{"formula": "tetragonal LiBaAlBi2", "sg": "I-4m2", "xc": "LDA", "volume of the conventional unit cell (10 atoms) [Å³]": 282.1}